Computed values

crystal  symmetry  functional  shear modulus [GPa]  Young's modulus [GPa]
B2Mg2Ni  P4/mbm, No. 127  r2SCAN meta-GGA  87.8  213